Calculated properties

Calculations on ScInTe2 (scandium indium telluride) (space group P63/mmc, hexagonal) with MACE-MPA-0 (machine-learned potential) yield a cell volume V (Z = 2) of 249.2 Å³.